Compound & Space group & Method & Width of hyperbolic range [eV] & Mean interband ε2 from 800 to 2500 nm \\
\hline
LaPdZn$_{6}$ & P4/mmm & DFT (r2SCAN) & 0.00 & 56 \\
LuNi$_{2}$Si$_{2}$ & I4/mmm & DFT (r2SCAN) & 0.00 & 29 \\